crystal  space group  system  theory  computed band gap [eV]
CrTeCl  P3m1  -  DFT-HSE06  0.97
CaVSeO6  P-31c  -  DFT-HSE06  2.82
NOZr4  I41md  -  DFT-HSE06  0.00
MgCoPtSi2  C2/m  1 + 1 superlattice  DFT-HSE06  0.00
BaCoMnO5Y  Cm  -  DFT-HSE06  0.00
Ba2KNa3O4  P21/m  -  DFT-HSE06  4.03
AuHfInO5  P21/c  -  DFT-r2SCAN  2.36
K3S6ScZr2  C2/m  -  DFT-HSE06  0.00